{"compound": "Nd3B2N3", "space_group": "Cmmm, No. 65", "method": "anisotropic Eliashberg theory in r²SCAN", "r2SCAN superconducting critical temperature from the anisotropic Eliashberg equations [K]": 11.2}